DFT results

titanium chromium nitride (Ti$_2$CrN$_3$) in No. 139, -0.75% biaxial strain in the (001) plane by DFT (PBEsol) → cell volume per atom 9 Å³/atom